First-principles data

MgBaAsBr [P4/nmm, no. 129]
functional: DD-RSH-CAM
calculated band gap: 2.1 eV

PuBaTlCl6 [Cc, no. 9]
functional: r²SCAN+U
sizes of spin moments (with spin-orbit coupling, Pu): 4.56 μB
net spin moment (with spin-orbit coupling): 4.85 μB per formula unit

Pb2CaO2Cl2 [C2/m, no. 12]
functional: r²SCAN+rVV10
bulk over shear modulus: 1.95
longitudinal sound speed: 2.97 km/s
transverse sound speed: 1.64 km/s
mean sound speed: 1.83 km/s
Debye temperature: 194 K
minimum lattice thermal conductivity: 0.44 W/(m K)

BiGaMg6 [Amm2, no. 38]
functional: DFT-r2SCAN
nearest neighbours (Mg–Mg): 3.06 Å
nearest neighbours (Mg–Ga): 3.12 Å
nearest neighbours (Mg–Bi): 3.16 Å

AuMn4SiC2 [P-6m2, no. 187]
functional: DFT-r2SCAN
sizes of spin moments (with spin-orbit coupling, C): 0.26 μB

PrLaBr5 [P2_1/m, no. 11]
functional: DFT-HSE06
remark: 4f moments left out
sizes of the largest moments within atomic spheres (Pr): 0.19 μB
sizes of the largest moments within atomic spheres (La): 0.13 μB

Rh3Sb [Pm-3m]
functional: DFT-r2SCAN
density: 11.81 g/cm³
energy above competing phases: 9 meV/atom
cohesive energy: 4.99 eV/atom
states at Fermi level: 0.38 per eV per atom

hcp Dy [P6_3/mmc, no. 194], (0001) facet, top layer Dy, then Dy
functional: DFT-r2SCAN
outer atoms move out from slab middle (Dy): -0.08 Å

ReTmBa2O6 [Fm-3m, no. 225]
functional: DFT-r2SCAN
nearest neighbours (Re–O): 1.97 Å
nearest neighbours (Tm–O): 2.19 Å
nearest neighbours (Ba–O): 2.94 Å

BiXeF9 [P-1]
functional: r²SCAN+rVV10
electron mass (at 12° from [01−1]): 1.4 m_e
electron mass (at 7° from [011]): 2.0 m_e
electron mass (at 4° from the normal to the bc plane): 20 m_e

InPdCoZr [F-43m, no. 216]
functional: DFT-PBEsol
volume: 16 Å³ per atom

Mn6O11F [C2, no. 5]
functional: r²SCAN+U
elastic constant (C11): 450 GPa
elastic constant (C12): 87.9 GPa
elastic constant (C13): 171 GPa
elastic constant (C22): 383 GPa
elastic constant (C23): 93.5 GPa
elastic constant (C33): 445 GPa

Ta6W5Al [Immm]
functional: DFT-r2SCAN
absorption of a small sphere in water (400 to 700 nm): 12 μm²/μm³
absorption of a small sphere in water (700 to 1350 nm): 4.1 μm²/μm³

AgCu [P-3m1, no. 164]
functional: EAM (force field)
shear modulus (Hill average): 31.95 GPa
Young's modulus (Hill average): 87.54 GPa
elastic constant C11: 154.4 GPa
elastic constant C12: 99.97 GPa
elastic constant C13: 78.98 GPa
elastic constant C33: 184.8 GPa

TiFeN2 [R-3m, no. 166]
functional: DFT-r2SCAN
bulk modulus: 259 GPa

C3H16Cd2N2O14S3 [P-1, no. 2]
functional: DFT-HSE06
calculated least direct gap: 6.27 eV
calculated band gap with spin-orbit coupling: 6.23 eV